{"formula": "NbRh2Zn", "sg": "P4/mmm", "xc": "HSE06 hybrid DFT", "lowest optical-branch frequency at the BZ center (negative for an imaginary mode) [cm^-1]": 106.6}
{"formula": "PaAsSe", "sg": "P4/nmm", "xc": "DFT (PBEsol)", "lowest optical-branch frequency at the BZ center (negative for an imaginary mode) [cm^-1]": 60.66}
{"formula": "P63/mmc NiSb(0001) on P63/mmc YCuO2(10-10)", "xc": "r²SCAN+rVV10", "shortest interatomic distance across the interface [Å]": 1.89}
{"formula": "Pt7ZnSi2", "sg": "I4/mmm", "xc": "r2SCAN meta-GGA", "Vzz(Zn) [×10²¹ V/m²]": 0.29, "quadrupole asymmetry parameter for zinc": 0.00, "magnitude of the Zn quadrupole coupling constant [MHz]": 0.861, "highest nuclear quadrupole resonance frequency of zinc [MHz]": 0.258, "Vzz(Si) [×10²¹ V/m²]": 0.55, "quadrupole asymmetry parameter for silicon": 0.00}
{"formula": "Sr3Zn4Ge4", "sg": "Immm", "xc": "r2SCAN meta-GGA", "volume-normalized absorption cross section of a small nanosphere in water (400–700 nm) [μm²/μm³]": 9.7, "volume-normalized absorption cross section of a small nanosphere in water (700–1350 nm) [μm²/μm³]": 3.5}
{"formula": "NaCd2InSeS3", "sg": "Cm", "xc": "r2SCAN meta-GGA", "average electronic part of the relative permittivity": 5.031, "long-wavelength refractive index n∞ averaged over polarisation directions": 2.243}
{"formula": "Pm-3m PrMg(110) on Imma Ca3GeO(121)", "xc": "r²SCAN+rVV10", "shortest interatomic distance across the interface [Å]": 3.04, "interface dipole [eV]": 1.64}
{"formula": "Ag3BS4", "sg": "Pmn21", "xc": "r2SCAN meta-GGA", "heat of formation [eV atom⁻¹]": -0.1}